Calculated properties

| formula | space group | method | absorption coefficient at 589 nm from direct transitions [per μm] | ideal PCE at 0.5 μm absorber thickness (direct transitions only) [%] |
|---|---|---|---|---|
| cubic RhAsTe | P2₁3, no. 198 | r²SCAN shifted to the HSE06 gap | 43 | 22.0 |
| cubic Rb₂HgMnCl₆ | Fm-3m, no. 225 | r²SCAN+U+rVV10 shifted to the HSE06 gap | 0.11 | 5.9 |